At the r2SCAN level, Sr₂Zn₃In in Cm shows a formation energy per atom of -0.3 eV/atom.
According to a test of r2SCAN+U's magnetic order (no splitting calculated), Ti₃O₅ in Cmc2₁ (remark: not an altermagnet) has an average altermagnetic splitting ⟨ΔE⟩ from HSE06 of 0.000 eV.
According to r2SCAN+U, NaLi₂VF₆ in R3 has a spacing between the uppermost valence band and the next one of like spin of 0.00 eV.
At the r2SCAN level, BaPdPbSi₂ in I4mm shows a lowest Γ-point phonon frequency excluding acoustic modes (imaginary reported as negative) of 63.03 cm^-1.